Calculated properties

| compound | space group | case | method | migration energy for three-dimensional diffusion [eV] |
|---|---|---|---|---|
| alpha-Bi2O3 | P21/c | O migration by the vacancy mechanism, charge: -2, path: the easiest that leads in all three directions | r²SCAN on a learned potential's paths | 1.04 |
| CuAs₂O₄ | P4₂/mbc | Cu vacancy (V_Cu) diffusion, ion charge: 2, path: the easiest that leads in all three directions | r²SCAN on a learned potential's paths | 3.08 |